Calculated properties

compound; space group; method; result
intermetallic Ti3Pt4Zn2; C2/m, no. 12; r2SCAN; "color coordinate L* 75; CIELAB a* 2; b* value 4; CIELAB chroma C* 4"
RbCo(SeO4)2; P-1, no. 2; r2SCAN+U; conduction-band effective mass 6.50 m_0